We ran r²SCAN+U on Sn₂Mn₃ZnCa₂O₁₂ in P4₂/n and found that its ρ is 5.65 g/cm3.
When RuSc₃Si₃ in Pnma is calculated with r2SCAN, the ρ is 4.44 g/cm3, the energy above the lowest-energy combination of other phases is -6 meV atom⁻¹, the cohesive energy Ec is 5.55 eV/atom and the DOS(EF) is 0.44 per eV per atom.
We ran r2SCAN on shandite-type In₂Co₃S₂ and found that its ρ is 7.03 g/cm3, its energy above the lowest-energy combination of other phases is 74 meV atom⁻¹, its cohesive energy Ec is 3.88 eV/atom and its DOS(EF) is 0.07 per eV per atom.
We ran r²SCAN+U on Mn₄Cs₃P₁₂O₃₆ in Cm and found that its ρ is 3.20 g/cm3.
When L21 InAg₂Gd is calculated with r2SCAN, the ρ is 9.47 g/cm3, the energy above the lowest-energy combination of other phases is -16 meV atom⁻¹, the cohesive energy Ec is 3.41 eV/atom and the DOS(EF) is 0.33 per eV per atom.
We ran r2SCAN on Nb₂Sr₃O₈ in R3̄m and found that its ρ is 4.70 g/cm3, its energy above the lowest-energy combination of other phases is 62 meV atom⁻¹ and its cohesive energy Ec is 6.29 eV/atom.
We ran r²SCAN+rVV10 on PdCs₂As₂ in Cmcm and found that its ρ is 5.22 g/cm3, its energy above the lowest-energy combination of other phases is -74 meV atom⁻¹ and its cohesive energy Ec is 3.08 eV/atom.
We ran r2SCAN on CoFe₄B₂P in I4/mcm and found that its ρ is 7.36 g/cm3, its energy above the lowest-energy combination of other phases is 59 meV atom⁻¹, its cohesive energy Ec is 5.15 eV/atom and its DOS(EF) is 0.80 per eV per atom.
We ran r²SCAN+rVV10 on amorphous La89Mg11 oxide (remark: a learned potential made the glass) and found that its mass density is 6.071 g/cm3, its Young's modulus is 79.735 GPa, its average number of nearest neighbors per cation is 6.119, its average distance between bonded atoms is 2.420 Å and its per-atom formation energy is -3.554 eV/atom.
We ran r²SCAN+rVV10 on Ni₃Fe₃Sb₄ in P2/m and found that its ρ is 8.42 g/cm3, its energy above the lowest-energy combination of other phases is 16 meV atom⁻¹, its cohesive energy Ec is 4.22 eV/atom and its DOS(EF) is 0.49 per eV per atom.
We ran r2SCAN on Lu₇As₃Se₆ in P3̄1m and found that its ρ is 7.84 g/cm3, its energy above the lowest-energy combination of other phases is 7 meV atom⁻¹ and its cohesive energy Ec is 5.32 eV/atom.
When Sn₂CaS₅ in Pmmn is calculated with r²SCAN+rVV10 (remark: elastically unstable), the ρ is 3.39 g/cm3.